DFT results

Compound; Symmetry; Case; Method; Remark; Result; experiment
Nb4Fe3RuSb4; P-43m; -; PBEsol; doubtful; "one-third of the trace of the high-frequency dielectric tensor 23.84; long-wavelength index of refraction (isotropic average) 4.882"; -
Ag1 Cs2 Cu1 I4; #115; -; r2SCAN+rVV10; -; net spin moment 0.00 μB/atom; -
NaCl-type BaTe; -; -; LDA; -; me* 0.29 m₀; -
Al1 Au1 Ti1; #216; -; PBEsol; -; net spin moment 0.00 μB/atom; -
Al1 Cu2 O4 Rh1; #166; -; r2SCAN; -; atomic volume 10.8 Å3/atom; -
half-Heusler HfNiSn; F-43m; +2.4% biaxial strain in the (001) plane; PBEsol; -; "lowest optical phonon frequency at Γ (imaginary shown as negative) 154.0 cm-1; isotropic average of the lattice thermal conductivity tensor at 300 K 14.30 W/(m·K); lattice thermal conductivity perpendicular to the c axis at 300 K 13.28 W/(m·K); lattice thermal conductivity κL along c at 300 K 16.35 W/(m·K); isotropic average of the lattice thermal conductivity tensor at 300 K in the absence of isotopic disorder 14.86 W/(m·K)"; "unstrained HfNiSn (MgAgAs type, F-43m): thermal conductivity 7 W/(m K) (298 K, approximate value); unstrained HfNiSn (half-Heusler, MgAgAs type, F-43m): thermal conductivity 7 W/(m K) (298 K)"
C1 W1 Zr1; #156; -; PBEsol; -; computed energy band gap 0.00 eV; -
Al1 As2 Cu1 Na2; #26; -; HSE06; -; heat of formation -0.50 eV atom⁻¹; -
K8 O5 Rb2; #87; -; r2SCAN; -; heat of formation -1.14 eV atom⁻¹; -
WMo3O8; P1; -; r2SCAN; -; net spin moment 0.00 μB/atom; -
CaAgSb; P63mc; -; the learned potential PET-MAD, at its own relaxed structure and not DFT's; -; "equilibrium volume predicted by a machine-learned interatomic potential 25.21 Å3/atom; ML-potential formation energy at its own relaxed geometry -0.797 eV atom⁻¹; MLIP E_hull (MLIP-relaxed structure) 12 meV per atom"; -
RaBa2WO6; I4/m; -; r2SCAN; -; "mass density 7.46 g/cm³; cohesive energy per atom 5.88 eV atom⁻¹"; -